compound & symmetry & method & result \\
\hline
Pr3RhTe4 & P32 & r2SCAN+rVV10 & volume of the unit cell (Z = 6) 1373 Å³ \\
tetragonal P$_{2}$ScZr & I4$_{1}$/amd & PET-OMAD-S (machine-learned potential) & volume of the unit cell (Z = 4) 286.3 Å³ \\
cubic TeTl & Fm$\bar{3}$m & r2SCAN+rVV10 & volume of the unit cell (8 atoms) 254.7 Å³ \\
monoclinic Cu$_{3}$O$_{5}$Zn$_{2}$ & C2/m & r2SCAN+rVV10 & volume of the unit cell (Z = 2) 196.4 Å³; volume per atom 9.820 Å³ \\
hexagonal InS & P6$_{3}$/mmc & HSE06+D3 & volume of the unit cell (8 atoms) 203.4 Å³; volume per atom 25.42 Å³ \\
orthorhombic FeO$_{6}$Si$_{2}$V & Pna2$_{1}$ & r2SCAN+U & volume of the unit cell 444.8 Å³; number of atoms in the cell 40 \\
orthorhombic C$_{2}$Ge$_{5}$Sn & Cmm2 & PBEsol & volume of the unit cell 287.7 Å³; number of formula units Z 2 \\
orthorhombic HfSi$_{4}$Ti$_{2}$Zr & Pmmm & PET-MAD-S 1.6 (machine-learned potential) & volume of the unit cell 129.3 Å³; number of atoms in the cell 8 \\
tetragonal AgNaS & P4$_{2}$22 & r²SCAN & volume of the unit cell (Z = 4) 280.0 Å³ \\
monoclinic Al$_{4}$Cu$_{2}$Nb$_{2}$W & Cm & r²SCAN & volume of the unit cell (Z = 2) 269.2 Å³; volume per atom 14.95 Å³ \\
monoclinic BiO$_{3}$V & P2$_{1}$/c & r2SCAN+U & volume of the unit cell (20 atoms) 240.2 Å³ \\
ZnHg3Te4 & P-43m & HSE06 & volume of the unit cell (8 atoms) 268.7 Å³; volume per atom 33.59 Å³ \\